DFT results

AgNbCl₆ in C2/m was studied in r2SCAN+rVV10, where its electron mass within layers equals 1.5 m_e, its electron density of states mass equals 3.1 m_e, its effective density of conduction states at 300 K equals 1.4e+20 per cm³, its distance to the next conduction band equals 0.16 eV, its hole mass equals 1.7 m_e and its hole mass within layers equals 1.4 m_e. magnesium telluromolybdate in P2₁2₁2 was studied in r2SCAN+rVV10, where its electron mass within layers equals 1.2 m_e, its electron density of states mass equals 3.8 m_e, its effective density of conduction states at 300 K equals 1.9e+20 per cm³, its distance to the next conduction band equals 0.00 eV, its hole mass equals 4.5 m_e and its hole mass within layers equals 6.1 m_e. ZnSnGe2Cl8 in P-1 was studied in r2SCAN+rVV10, where its electron mass within layers equals 1.3 m_e, its electron density of states mass equals 1.8 m_e, its effective density of conduction states at 300 K equals 6e+19 per cm³, its distance to the next conduction band equals 0.26 eV, its hole mass equals 2.7 m_e and its hole mass within layers equals 2.9 m_e. Within r2SCAN+rVV10, AuAlTe₂ in Ibam is found to have an electron mass within layers of 0.22 m_e, an electron density of states mass of 0.25 m_e, an effective density of conduction states at 300 K of 3.1e+18 per cm³, a distance to the next conduction band of 1.11 eV, a hole mass of 0.38 m_e and a hole mass within layers of 0.35 m_e.